DFT results

TaNb5C6 (C2/m)
functional: DFT-r2SCAN
remark: 100% if the elements aren't told apart
dominant facet family's share of the equilibrium crystal shape (ECS) area: 67 %

BaInF5 (Immm)
functional: DFT-r2SCAN
per-atom electron population of the occupied F(2p) states: 5.7
centre of gravity of the occupied F 2p states with respect to the top of the valence band: -1.08 eV

AuSn2GeTe4 (P2/m)
functional: r²SCAN+rVV10
(ρλ)_max (worst transport axis): 28.5 ×10⁻¹⁶ Ω m²

Rb2LiGdBr6 (Fm-3m)
functional: r²SCAN+rVV10 shifted to the HSE06 gap
direct absorption onset at α = 10 μm⁻¹: 6.31 eV
absorption coefficient at 589 nm from direct transitions: 0.00 per μm
ideal solar conversion efficiency of a 0.5 micron thick PV cell without phonon-assisted absorption: 0.0 %

(001)-oriented LaY2Si2Te surface (Pmmn)
functional: DFT-r2SCAN
surface energy γ: 0.20 J m-2

Ti2Rh2SbAs (Pm)
functional: DFT-r2SCAN
second-order elastic constant C44: 63.7 GPa
second-order elastic constant C55: 56.7 GPa
second-order elastic constant C66: 56.3 GPa
second-order elastic constant C15: -0.1 GPa
second-order elastic constant C25: 10.3 GPa
second-order elastic constant C35: -9.7 GPa

Ba2Pd6Bi (C2/m)
functional: DFT-r2SCAN
L* value: 73
CIE a*: 5
CIELAB b* (+ yellow, − blue): 4
metric chroma C*_ab: 7

Hf5Si3 (P63/mcm)
functional: DFT-r2SCAN
shear modulus μ: 96 GPa
Young modulus: 237 GPa

Y3Sc3Ga2N8 (R3m)
functional: PET-OMat-S (machine-learned potential)
lowest ω_opt(Γ) (< 0 if imaginary): 47.43 cm^-1

L21 Ni2HfGa
functional: DFT-r2SCAN
second-order elastic constant C11: 218 GPa
second-order elastic constant C12: 155 GPa
second-order elastic constant C44: 44.4 GPa

RuCu3Si3 (P6_3/mmc)
functional: DFT-r2SCAN
ρ_calc: 6.29 g/cm3
ΔE vs. competing phases: 247 meV/atom
cohesive energy per atom: 4.61 eV per atom
total DOS at the Fermi energy: 0.30 per eV per atom

CaAg2Au4Sn (R-3m)
functional: DFT-r2SCAN
plasma frequency: 5.30 eV
Fermi velocity v_F (rms): 9.15 ×10⁵ m/s
ρ_0λ product: 16.8 ×10⁻¹⁶ Ω m²
lowest plasma frequency ω_p: 5.10 eV
largest principal plasma frequency: 5.40 eV
resistivity scaling figure of merit ρλ for the best axis: 16.7 ×10⁻¹⁶ Ω m²